Calculated properties

## FeSi-type ruthenium monosilicide
Boltzmann equation in r²SCAN results
fractional contribution of intermode tunnelling to κph at T = 300 K from the phonon Boltzmann equation in r2SCAN: 1.04 %
lattice thermal conductivity anisotropy ratio κ_max/κ_min at 300 K (BTE, r2SCAN): 1.00
lattice thermal conductivity along the least conductive direction at 300 K (BTE, r2SCAN): 15.96 W/m·K
average phonon linewidth-to-frequency ratio at 300 K from the Boltzmann transport equation with r2SCAN: 0.66 %
average κL at 300 K (BTE, r2SCAN): 15.96 W/m·K
isotropically averaged lattice contribution to the thermal conductivity for a crystallite size of 20 nm at 300 K (DFT, r2SCAN): 5.14 W/m·K